Computed values

Compound, Functional, Remark, Result
I4/mmm ZrAl3(001) on P-6m2 NbN(10-10), r2SCAN+rVV10, -, work of interfacial separation 3.45 J/m^2; shortest interfacial contact distance 1.88 angstrom; work function of ZrAl3 minus that of NbN -1.18 eV
P-3m1 Mg3Sb2(0001) on F-43m ZnS(100), r2SCAN+rVV10, -, work of interfacial separation 1.08 J/m^2; shortest interfacial contact distance 2.50 angstrom; interface dipole potential -0.851 eV
Fm-3m Li2S(111) on R-3m RbNdS2(0001), r2SCAN+rVV10, -, work of interfacial separation 0.51 J/m^2; shortest interfacial contact distance 2.51 angstrom; interface dipole potential 3.83 eV
film of P63/mmc C(0001) on I-42d AgInTe2(110), r2SCAN+rVV10, this method failed a lab check: work of separation, work of interfacial separation 0.20 J/m^2
film of P-3m1 SnS2(0001) on F-43m GaP(111)B, r2SCAN+rVV10, -, work of interfacial separation 0.462 J/m^2; shortest interfacial contact distance 2.31 angstrom; interface dipole potential 0.359 eV
film of Pm-3n Nb3Au(111) on P21/m V2O5(001), r2SCAN+rVV10, this method failed a lab check: work of separation, work of interfacial separation 3.94 J/m^2
"film of Im-3m Mo(110) on I41/amd ScPO4(100), coincidence cell 2", r2SCAN+rVV10, this method failed a lab check: work of separation, work of interfacial separation 1.09 J/m^2
film of P63/mmc BaAgSb(0001) on P63mc BeO(11-20), r2SCAN+rVV10, -, work of interfacial separation 0.359 J/m^2; shortest interfacial contact distance 2.97 angstrom; interface dipole potential -0.418 eV
Ag(001) bonded to cubic perovskite-structured SrMoO3(110), r2SCAN+rVV10, -, "work of separation (WoS) 1.07 J/m^2; min(W_sep, 2γ_metal) 1.07 J/m^2; contact angle θ 100 degrees; interlayer distance at the interface 2.02 angstrom"
"Fddd TiSi2(111) on I4/mmm TiGa3(001), fit 4", r2SCAN+rVV10, -, work of interfacial separation 2.53 J/m^2; shortest interfacial contact distance 2.37 angstrom; work function of TiSi2 minus that of TiGa3 0.232 eV
film of Cmcm HfGe2(001) on Pmmn Ag3Sn(001), r2SCAN+rVV10, -, work of interfacial separation 1.59 J/m^2; shortest interfacial contact distance 2.67 angstrom; work function of HfGe2 minus that of Ag3Sn -0.03 eV
film of Fm-3m RbCl(100) on F-43m YPtSb(100), r2SCAN+rVV10, -, work of interfacial separation 0.60 J/m^2; shortest interfacial contact distance 3.08 angstrom; interface dipole potential -2.35 eV